{"compound": "RuOF", "space_group": "P42/m, no. 84", "method": "DFT (r2SCAN)", "Pugh's ratio B/G": 3.35, "longitudinal wave speed c_L [km s⁻¹]": 6.17, "shear-wave speed c_s [km s⁻¹]": 2.85, "average sound velocity [km s⁻¹]": 3.21, "Debye temperature [K]": 424, "theoretical minimum κ_L [W/mK]": 1.3}
{"compound": "tristrontium uranate", "space_group": "P21/c, no. 14", "method": "DFT (r2SCAN)", "stiffness matrix element C44 [GPa]": 49.6, "stiffness matrix element C55 [GPa]": 43.4, "stiffness matrix element C66 [GPa]": 42.3, "stiffness matrix element C15 [GPa]": -2.3, "stiffness matrix element C25 [GPa]": -11.2, "stiffness matrix element C35 [GPa]": 14.0}
{"compound": "RbCdAsO4", "space_group": "P21/m, no. 11", "method": "DFT (r2SCAN)", "electron effective mass [mₑ]": 0.43}
{"compound": "NiF2", "space_group": "Pbcn", "method": "hybrid HSE06, Reuss's bound at 300 K", "HSE06-calculated bulk modulus in the Reuss approximation at T = 300 K [GPa]": 105.2, "observed": "NiF2 (rutile, P42/mnm): bulk modulus 120.71 GPa (300 K, adiabatic, Hill average from single-crystal elastic constants, ultrasonic pulse)"}
{"compound": "C4H16N10O6Se", "space_group": "P-1, no. 2", "method": "r²SCAN+rVV10 shifted to the HSE06 gap", "refractive index for 589 nm light polarised at an angle of 4° to the b-axis": 1.52, "RI at 589 nm (vibration direction 33° from a)": 1.72, "refractive index n for 589 nm light polarised at 45° to the c axis": 1.76}
{"compound": "double perovskite Sr2LuBiO6", "system": "Hf_Lu, 1 of 4 replaced", "method": "r²SCAN+D3(BJ)", "calculated largest energy gap near the Fermi level [eV]": 2.216, "calculated gap between the highest occupied and lowest unoccupied levels [eV]": 0.000}
{"compound": "fluorine", "space_group": "Cmce, no. 64", "system": "at 2 GPa", "method": "TASK", "calculated band gap E_g [eV]": 4.4}
{"compound": "V3Fe4Ga", "space_group": "R-3m", "method": "DFT (r2SCAN)", "magnetization M [Bohr magnetons per atom]": 0.6}
{"compound": "calcium bismuth manganese oxide Ca2BiMnO6", "space_group": "Cmc21, no. 36", "system": "temperature: 600 K", "method": "r²SCAN+U", "third-order anharmonic force in classically sampled thermal configurations as a percent of the harmonic force": 23, "100 × τ_4ph⁻¹/τ_total⁻¹ for heat-carrying modes": 20, "percentage contribution of tunneling to thermal conductivity": 41}
{"compound": "β-silicon nitride", "system": "(C_N + V_N) complex", "method": "hybrid DFT (HSE06)", "metastable (+1/+2) defect level above the top of the valence band [eV]": 1.17, "metastable (+1/+2) defect level below the bottom of the conduction band [eV]": 4.61, "metastable (0/+1) defect level above the top of the valence band [eV]": 1.03, "metastable (0/+1) defect level below the bottom of the conduction band [eV]": 4.74}
{"compound": "magnesium iron phosphide Mg2Fe12P7", "space_group": "Pm, no. 6", "method": "DFT (r2SCAN)", "mean Bader atomic volume of magnesium [Å^3]": 5.5, "mean Bader atomic volume of iron [Å^3]": 10.8, "mean Bader atomic volume of phosphorus [Å^3]": 17.0}
{"compound": "cadmium zinc telluride CdZnTe2", "space_group": "P-4m2, no. 115", "system": "holes", "method": "PBEsol on HSE06 bands with spin–orbit coupling", "DOS effective mass including valley degeneracy at 300 K [mₑ]": 0.38, "effective density of states N_eff at 300 K [×10¹⁹ per cm³]": 0.60, "S (model, 1e18 cm⁻³, 300 K) [μV/K]": 380, "modeled maximum power factor at 300 K [μW/(cm K²)]": 9.9, "ε_inf": 7.30, "static relative permittivity": 10.1}
{"compound": "Rb2PtCl6", "space_group": "Fm-3m", "system": "Ba on Rb's site, in the growth that favours it most", "method": "r²SCAN+rVV10 with HSE06 band edges", "remark": "further charges may be stable", "energy of defect formation with the Fermi level at the gap centre [eV]": -0.18}
{"compound": "TaNbCN", "space_group": "P3m1, no. 156", "method": "rev-vdW-DF2", "remark": "doubtful: it includes the strain energy of another functional's geometry", "E_form [eV per atom]": -0.9}
{"compound": "Ge8Se7S", "space_group": "P-1, no. 2", "system": "holes", "method": "HSE06 with spin–orbit coupling", "(S²σ/τ)_max at T = 300 K [×10¹⁰ W/(m K² s)]": 9.1, "(S²σ/τ)_max at T = 600 K [×10¹⁰ W/(m K² s)]": 22, "(S²σ/τ)_max at T = 900 K [×10¹⁰ W/(m K² s)]": 35}
{"compound": "TiO2-ended cubic perovskite-type SrTiO3(001)–Ga(010) interface", "method": "r²SCAN+rVV10 with HSE06 band edges", "φ_Bn [eV]": 0.19}
{"compound": "La8GeAs3Se4", "space_group": "R-3m, no. 166", "method": "r²SCAN+rVV10", "electric field gradient V_zz at Ge [×10²¹ V/m²]": 0.78, "germanium electric field gradient (EFG) asymmetry parameter": 0.00, "magnitude of e²qQ/h at the Ge site [MHz]": 3.70, "highest NQR transition frequency for Ge [MHz]": 0.616, "electric field gradient V_zz at As [×10²¹ V/m²]": 1.33, "arsenic electric field gradient (EFG) asymmetry parameter": 0.62}
{"compound": "(103)-oriented BiOSe surface", "space_group": "I4/mmm, no. 139", "system": "a half layer of Bi termination above OSe", "method": "DFT (r2SCAN)", "E_surf [J m-2]": 0.5}
{"compound": "In0.875Al0.125Sb/In0.9375Ga0.0625Sb interface, (001) orientation, at the in-plane lattice constant of InSb", "method": "HSE06 with spin–orbit coupling", "remark": "a layer has next to no gap", "band offset CBM(In0.9375Ga0.0625Sb) − CBM(In0.875Al0.125Sb) [eV]": -0.168, "band offset VBM(In0.875Al0.125Sb) − VBM(In0.9375Ga0.0625Sb) [eV]": -0.041, "calculated band gap E_g of In0.875Al0.125Sb [eV]": 0.234, "calculated band gap E_g of In0.9375Ga0.0625Sb [eV]": 0.025}
{"compound": "lutetium uranium oxide Lu6UO12", "space_group": "R-3, no. 148", "method": "MACE-MPA-0 (machine-learned potential)", "E_form [eV per atom]": -3.8}
{"compound": "InPS4", "space_group": "I-4, no. 82", "system": "As_S, under the most favorable growth conditions for the defect", "method": "r²SCAN with HSE06 band edges", "formation energy at the VBM for charge state +1 [eV]": 0.96, "formation energy at the VBM for charge state 0 [eV]": 1.84, "formation energy at the VBM for charge state -1 [eV]": 3.75}
{"compound": "cesium lead holmium bromide CsPbHoBr6", "space_group": "P312, no. 149", "method": "r²SCAN+rVV10", "E_form [eV per atom]": -1.7}
{"compound": "lithium manganese arsenide LiMnAs", "space_group": "P4/nmm, no. 129", "system": "(001) facet", "method": "r²SCAN+rVV10", "remark": "may be polar", "E_surf [J m-2]": 1.5}
{"compound": "calcium copper sulfide CaCu2S2", "space_group": "I41/amd, no. 141", "method": "DFT (r2SCAN)", "energy above the hull (EAH) [meV per atom]": 69, "cohesive energy of the solid [eV per atom]": 4.21, "crystallographic density D_x [g cm⁻³]": 3.90}